First-principles data

| Formula | Space group | System | Theory | Remark | Result |
|---|---|---|---|---|---|
| NaFe2Cl6 | C2 | - | r2SCAN+U+rVV10 | - | average volume per atom 25.9 Å3/atom |
| a-SiNO (atomic ratio Si:N:O = 36.4:18.2:45.5) | - | Ag_i, site-averaged | DFT-HSE06 | this method missed its lab check in oxides; a learned potential made the glass; HSE06 spreads holes too much in silica | vertical charge transition level above the VBM, charge +1 to 0 4.58 eV; vertical defect level below Ec, charge state +1 to 0 0.87 eV; vertical charge transition level above the VBM, charge 0 to +1 2.10 eV; vertical defect level below Ec, charge state 0 to +1 3.36 eV; vertical charge transition level above the VBM, charge 0 to -1 5.28 eV; vertical defect level below Ec, charge state 0 to -1 0.17 eV |
| C4H8CaO10P2 | P2/c | - | r2SCAN+rVV10 | - | band gap pressure coefficient -37.5 meV/GPa; computed dE_g/d ln V 1.01 eV; computed direct-gap volume deformation potential aV 0.78 eV; bulk modulus 27.0 GPa |
| Mn2IrO6 | C2/m | - | r2SCAN+U | - | formation enthalpy -1.53 eV per atom |
| yttrium carbodiimide | R-3c | Hf_Y, in equilibrium with the competing phases the host would decompose into | r2SCAN with HSE06 band edges | - | defect formation energy ΔHD,q (q = +1, EF = EV) -1.39 eV; defect formation energy ΔHD,q (q = 0, EF = EV) 2.94 eV; defect formation energy ΔHD,q (q = -1, EF = EV) 6.85 eV; defect formation energy ΔHD,q (q = -2, EF = EV) 12.22 eV; defect formation energy ΔHD,q (q = -3, EF = EV) 16.98 eV |
| Rb3Ag3Sb2 | R-3m | - | DFT-r2SCAN | - | mass density 5.030 g/cm3; ⟨dNN⟩ 3.135 Å; lattice parameter along the a axis 6.397 Å; lattice constant c 23.01 Å; average Rb-site bond length (first coordination sphere) 3.969 Å |
| (130) RbAuUSe3 surface | Cmcm | Au termination above Rb | r2SCAN+rVV10 | - | mean of the two principal surface stresses (tension positive) 0.2 N/m |
| VW2MoCr | P21/m | - | DFT-r2SCAN | - | shortest V–Mo bond length 2.61 Å; shortest W–Cr bond length 2.62 Å; shortest W–Mo bond length 2.65 Å |
| DyPt2Si | Pnma | - | DFT-r2SCAN | - | real permittivity ε′ at 633 nm 6.6; imaginary part of the dielectric function at 633 nm 21 |
| La5NiTe2 | Pbam | - | r2SCAN+rVV10 | - | shortest La–Ni bond length 2.62 Å; shortest La–Te bond length 3.32 Å |
| La2Pt3Al4Sn | P-4m2 | - | DFT-r2SCAN | - | bandwidth of hyperbolic dispersion 0.00 eV; average interband ε₂ between 800 and 2500 nm 34 |
| CaHfTi2O7 | P-1 | Al on Hf's site, site 2i at 0.5 0.76 0.97 | r2SCAN with HSE06 band edges | - | triple donor level (3+/2+) above Ev 1.03 eV; triple donor level (3+/2+) below Ec 3.60 eV; double donor level (2+/+) above Ev 1.23 eV; double donor level (2+/+) below Ec 3.40 eV; transition level (+/-) above Ev 1.35 eV; transition level (+/-) below Ec 3.28 eV |